Cu2LaP2Sr (space group No. 164); PBEsol; unit cell volume (Z = 1): 118.2 Å³; volume per atom: 19.70 Å³